Simulation summary

Compound  Symmetry  Case  Method  n-type carrier mobility at 600 K computed with AMSET [cm²/Vs]  Electron drift mobility along the second-best axis at T = 600 K from AMSET [cm²/Vs]  Polar optical phonon (POP) fraction of intrinsic electron scattering at 600 K [%]  Electron POP scattering rate at 600 K (undoped crystal) [per ps]  μe (n = 10¹⁹ cm⁻³, 600 K, AMSET) [cm²/Vs]  σ (AMSET, ne = 10¹⁹ cm⁻³, T = 600 K) [S/cm]
Mg3CdTe4  P-4m2  temperature: 600, bands: hse06, carriers: electrons, doping: 19  AMSET (r2SCAN's bands fitted to HSE06's, with spin-orbit coupling)  88  91  96  98.6  142  228